Calculated properties

amorphous As<sub>8</sub>Se<sub>92</sub>
functional: r²SCAN+rVV10
remark: a learned potential made the glass; its conductivities tend to be high
Cahill-Pohl minimum thermal conductivity at 300 K: 0.22 W/(m K)
Cahill-Pohl minimum thermal conductivity at high temperature: 0.23 W/(m K)
longitudinal speed of sound: 1.97 km/s
transverse speed of sound: 1.02 km/s

amorphous 63.8HfO<sub>2</sub>·29.8ZrO<sub>2</sub>·6.4Al<sub>2</sub>O<sub>3</sub>
functional: r²SCAN+rVV10
remark: a learned potential made the glass
Cahill-Pohl minimum thermal conductivity at 300 K: 0.98 W/(m K)
Cahill-Pohl minimum thermal conductivity at high temperature: 1.1 W/(m K)
longitudinal speed of sound: 5.07 km/s
transverse speed of sound: 2.68 km/s

amorphous Si91La9 oxide
functional: r²SCAN+rVV10
remark: a learned potential made the glass; the cells have voids
Cahill-Pohl minimum thermal conductivity at 300 K: 0.98 W/(m K)
Cahill-Pohl minimum thermal conductivity at high temperature: 1.1 W/(m K)
longitudinal speed of sound: 5.43 km/s
transverse speed of sound: 3.25 km/s

amorphous 62.4HfO<sub>2</sub>·31.7SiO<sub>2</sub>·5.8Al<sub>2</sub>O<sub>3</sub>
functional: r²SCAN+rVV10
remark: a learned potential made the glass
Cahill-Pohl minimum thermal conductivity at 300 K: 0.89 W/(m K)
Cahill-Pohl minimum thermal conductivity at high temperature: 0.98 W/(m K)
longitudinal speed of sound: 4.61 km/s
transverse speed of sound: 2.56 km/s

amorphous Si<sub>0.66</sub>Al<sub>0.34</sub>O<sub>0.563</sub>N<sub>0.845</sub>
functional: r²SCAN+rVV10
remark: a learned potential made the glass
Cahill-Pohl minimum thermal conductivity at 300 K: 1.5 W/(m K)
Cahill-Pohl minimum thermal conductivity at high temperature: 2.1 W/(m K)
longitudinal speed of sound: 8.99 km/s
transverse speed of sound: 5.13 km/s

amorphous Si<sub>48</sub>N<sub>52</sub> (mass density 2.982 g cm⁻³)
functional: r²SCAN+rVV10
remark: a learned potential made the glass
Cahill-Pohl minimum thermal conductivity at 300 K: 1.5 W/(m K)
Cahill-Pohl minimum thermal conductivity at high temperature: 2.3 W/(m K)
longitudinal speed of sound: 9.91 km/s
transverse speed of sound: 5.79 km/s

amorphous Ga<sub>28</sub>Ge<sub>8</sub>Si<sub>20</sub>Se<sub>44</sub>
functional: r²SCAN+rVV10
remark: a learned potential made the glass; its conductivities tend to be high
Cahill-Pohl minimum thermal conductivity at 300 K: 0.50 W/(m K)
Cahill-Pohl minimum thermal conductivity at high temperature: 0.52 W/(m K)
longitudinal speed of sound: 3.72 km/s
transverse speed of sound: 2.15 km/s

amorphous 75Al<sub>2</sub>O<sub>3</sub>·25P<sub>2</sub>O<sub>5</sub>
functional: r²SCAN+rVV10
remark: a learned potential made the glass
Cahill-Pohl minimum thermal conductivity at 300 K: 1.3 W/(m K)
Cahill-Pohl minimum thermal conductivity at high temperature: 1.6 W/(m K)
longitudinal speed of sound: 6.84 km/s
transverse speed of sound: 3.86 km/s

amorphous 75.1HfO<sub>2</sub>·15.6Al<sub>2</sub>O<sub>3</sub>·9.2SiO<sub>2</sub>
functional: r²SCAN+rVV10
remark: a learned potential made the glass
Cahill-Pohl minimum thermal conductivity at 300 K: 0.99 W/(m K)
Cahill-Pohl minimum thermal conductivity at high temperature: 1.1 W/(m K)
longitudinal speed of sound: 5.14 km/s
transverse speed of sound: 2.70 km/s

amorphous 68.9SiO<sub>2</sub>·9.3Al<sub>2</sub>O<sub>3</sub>·10.9CaO·10.9GeO<sub>2</sub>
functional: r²SCAN+rVV10
remark: a learned potential made the glass
Cahill-Pohl minimum thermal conductivity at 300 K: 0.99 W/(m K)
Cahill-Pohl minimum thermal conductivity at high temperature: 1.1 W/(m K)
longitudinal speed of sound: 5.42 km/s
transverse speed of sound: 3.22 km/s

amorphous C62H21Si17 at 2.788 g/cm³
functional: r²SCAN+rVV10
remark: a learned potential made the glass; the glass is under strong stress
Cahill-Pohl minimum thermal conductivity at 300 K: 1.9 W/(m K)
Cahill-Pohl minimum thermal conductivity at high temperature: 3.7 W/(m K)
longitudinal speed of sound: 11.7 km/s
transverse speed of sound: 6.71 km/s

amorphous C<sub>50</sub>H<sub>50</sub> (at.%, mass density 1.605 g cm⁻³)
functional: r²SCAN+rVV10
remark: a learned potential made the glass
Cahill-Pohl minimum thermal conductivity at 300 K: 1.7 W/(m K)
Cahill-Pohl minimum thermal conductivity at high temperature: 2.5 W/(m K)
longitudinal speed of sound: 7.86 km/s
transverse speed of sound: 4.06 km/s

amorphous Ge<sub>33</sub>Te<sub>45</sub>Se<sub>22</sub>
functional: r²SCAN+rVV10
remark: a learned potential made the glass; its conductivities tend to be high
Cahill-Pohl minimum thermal conductivity at 300 K: 0.27 W/(m K)
Cahill-Pohl minimum thermal conductivity at high temperature: 0.27 W/(m K)
longitudinal speed of sound: 2.34 km/s
transverse speed of sound: 1.29 km/s

amorphous 76.7SiO<sub>2</sub>·11.1Al<sub>2</sub>O<sub>3</sub>·12.2ZrO<sub>2</sub>
functional: r²SCAN+rVV10
remark: a learned potential made the glass
Cahill-Pohl minimum thermal conductivity at 300 K: 1.0 W/(m K)
Cahill-Pohl minimum thermal conductivity at high temperature: 1.2 W/(m K)
longitudinal speed of sound: 5.84 km/s
transverse speed of sound: 3.46 km/s

amorphous In<sub>12</sub>Ge<sub>23</sub>Se<sub>65</sub>
functional: r²SCAN+rVV10
remark: a learned potential made the glass; its conductivities tend to be high
Cahill-Pohl minimum thermal conductivity at 300 K: 0.28 W/(m K)
Cahill-Pohl minimum thermal conductivity at high temperature: 0.29 W/(m K)
longitudinal speed of sound: 2.40 km/s
transverse speed of sound: 1.30 km/s

amorphous Ga<sub>5</sub>Ge<sub>18</sub>Te<sub>77</sub>
functional: r²SCAN+rVV10
remark: a learned potential made the glass; its conductivities tend to be high
Cahill-Pohl minimum thermal conductivity at 300 K: 0.24 W/(m K)
Cahill-Pohl minimum thermal conductivity at high temperature: 0.24 W/(m K)
longitudinal speed of sound: 2.23 km/s
transverse speed of sound: 1.21 km/s

amorphous Hf73Al27 oxynitride with 17% N
functional: r²SCAN+rVV10
remark: a learned potential made the glass
Cahill-Pohl minimum thermal conductivity at 300 K: 0.99 W/(m K)
Cahill-Pohl minimum thermal conductivity at high temperature: 1.1 W/(m K)
longitudinal speed of sound: 5.11 km/s
transverse speed of sound: 2.67 km/s

amorphous 40.5ZrO<sub>2</sub>·15.6Al<sub>2</sub>O<sub>3</sub>·24.3TiO<sub>2</sub>·19.7SiO<sub>2</sub>
functional: r²SCAN+rVV10
remark: a learned potential made the glass
Cahill-Pohl minimum thermal conductivity at 300 K: 1.1 W/(m K)
Cahill-Pohl minimum thermal conductivity at high temperature: 1.4 W/(m K)
longitudinal speed of sound: 6.11 km/s
transverse speed of sound: 3.39 km/s

amorphous Ge21Sb13Te66
functional: r²SCAN+rVV10
remark: a learned potential made the glass; its conductivities tend to be high
Cahill-Pohl minimum thermal conductivity at 300 K: 0.24 W/(m K)
Cahill-Pohl minimum thermal conductivity at high temperature: 0.24 W/(m K)
longitudinal speed of sound: 2.24 km/s
transverse speed of sound: 1.20 km/s

amorphous Ta51Al49 oxide
functional: r²SCAN+rVV10
remark: a learned potential made the glass
Cahill-Pohl minimum thermal conductivity at 300 K: 0.90 W/(m K)
Cahill-Pohl minimum thermal conductivity at high temperature: 0.99 W/(m K)
longitudinal speed of sound: 4.69 km/s
transverse speed of sound: 2.56 km/s

amorphous 34.6HfO<sub>2</sub>·32.4ZrO<sub>2</sub>·11.7La<sub>2</sub>O<sub>3</sub>·21.2TiO<sub>2</sub>
functional: r²SCAN+rVV10
remark: a learned potential made the glass
Cahill-Pohl minimum thermal conductivity at 300 K: 0.94 W/(m K)
Cahill-Pohl minimum thermal conductivity at high temperature: 1.1 W/(m K)
longitudinal speed of sound: 5.21 km/s
transverse speed of sound: 2.67 km/s

amorphous 40La<sub>2</sub>O<sub>3</sub>·35Ta<sub>2</sub>O<sub>5</sub>·25Al<sub>2</sub>O<sub>3</sub>
functional: r²SCAN+rVV10
remark: a learned potential made the glass
Cahill-Pohl minimum thermal conductivity at 300 K: 0.85 W/(m K)
Cahill-Pohl minimum thermal conductivity at high temperature: 0.93 W/(m K)
longitudinal speed of sound: 4.73 km/s
transverse speed of sound: 2.45 km/s

amorphous Hf55Ta27Si18 oxide
functional: r²SCAN+rVV10
remark: a learned potential made the glass
Cahill-Pohl minimum thermal conductivity at 300 K: 0.83 W/(m K)
Cahill-Pohl minimum thermal conductivity at high temperature: 0.91 W/(m K)
longitudinal speed of sound: 4.33 km/s
transverse speed of sound: 2.35 km/s

amorphous 34.2Al<sub>2</sub>O<sub>3</sub>·65.8SiO<sub>2</sub>
functional: r²SCAN+rVV10
remark: a learned potential made the glass
Cahill-Pohl minimum thermal conductivity at 300 K: 1.2 W/(m K)
Cahill-Pohl minimum thermal conductivity at high temperature: 1.4 W/(m K)
longitudinal speed of sound: 6.44 km/s
transverse speed of sound: 3.72 km/s

amorphous Al86Hf7Si7 oxide
functional: r²SCAN+rVV10
remark: a learned potential made the glass
Cahill-Pohl minimum thermal conductivity at 300 K: 1.4 W/(m K)
Cahill-Pohl minimum thermal conductivity at high temperature: 1.7 W/(m K)
longitudinal speed of sound: 7.29 km/s
transverse speed of sound: 4.00 km/s

amorphous Ag<sub>15</sub>Ge<sub>9</sub>Te<sub>56</sub>S<sub>20</sub>
functional: r²SCAN+rVV10
remark: a learned potential made the glass; its conductivities tend to be high
Cahill-Pohl minimum thermal conductivity at 300 K: 0.30 W/(m K)
Cahill-Pohl minimum thermal conductivity at high temperature: 0.30 W/(m K)
longitudinal speed of sound: 2.54 km/s
transverse speed of sound: 1.33 km/s

amorphous In<sub>20</sub>Ge<sub>10</sub>As<sub>6</sub>Se<sub>64</sub>
functional: r²SCAN+rVV10
remark: a learned potential made the glass; its conductivities tend to be high
Cahill-Pohl minimum thermal conductivity at 300 K: 0.31 W/(m K)
Cahill-Pohl minimum thermal conductivity at high temperature: 0.32 W/(m K)
longitudinal speed of sound: 2.57 km/s
transverse speed of sound: 1.38 km/s

amorphous 59Ta<sub>2</sub>O<sub>5</sub>·41La<sub>2</sub>O<sub>3</sub>
functional: r²SCAN+rVV10
remark: a learned potential made the glass
Cahill-Pohl minimum thermal conductivity at 300 K: 0.73 W/(m K)
Cahill-Pohl minimum thermal conductivity at high temperature: 0.79 W/(m K)
longitudinal speed of sound: 4.13 km/s
transverse speed of sound: 2.13 km/s

amorphous Al<sub>0.91</sub>Zr<sub>0.09</sub>O<sub>0.756</sub>N<sub>0.526</sub>
functional: r²SCAN+rVV10
remark: a learned potential made the glass
Cahill-Pohl minimum thermal conductivity at 300 K: 1.5 W/(m K)
Cahill-Pohl minimum thermal conductivity at high temperature: 2.0 W/(m K)
longitudinal speed of sound: 8.55 km/s
transverse speed of sound: 4.66 km/s

amorphous Ge<sub>13</sub>Te<sub>87</sub>
functional: r²SCAN+rVV10
remark: a learned potential made the glass; its conductivities tend to be high
Cahill-Pohl minimum thermal conductivity at 300 K: 0.23 W/(m K)
Cahill-Pohl minimum thermal conductivity at high temperature: 0.23 W/(m K)
longitudinal speed of sound: 2.16 km/s
transverse speed of sound: 1.17 km/s

amorphous Ge13S50Te37
functional: r²SCAN+rVV10
remark: a learned potential made the glass; its conductivities tend to be high
Cahill-Pohl minimum thermal conductivity at 300 K: 0.27 W/(m K)
Cahill-Pohl minimum thermal conductivity at high temperature: 0.27 W/(m K)
longitudinal speed of sound: 2.28 km/s
transverse speed of sound: 1.25 km/s

amorphous Si<sub>44</sub>C<sub>56</sub> (mass density 2.352 g cm⁻³)
functional: r²SCAN+rVV10
remark: a learned potential made the glass
Cahill-Pohl minimum thermal conductivity at 300 K: 1.5 W/(m K)
Cahill-Pohl minimum thermal conductivity at high temperature: 2.2 W/(m K)
longitudinal speed of sound: 9.68 km/s
transverse speed of sound: 6.13 km/s